| formula | functional | remark | result |
|---|---|---|---|
| amorphous Si50N38H12 at 2.346 g/cm³ | r2SCAN+rVV10 | a learned potential made the glass | Young's modulus 133.369 GPa; mean bond length 1.905 Å; formation energy -0.599 eV/atom; pressure -2.077 GPa |
| amorphous Si87N13 at 2.238 g/cm³ | r2SCAN+rVV10 | a learned potential made the glass | Young's modulus 114.791 GPa; mean coordination 3.817; mean bond length 2.264 Å; formation energy 0.054 eV/atom; pressure -3.557 GPa |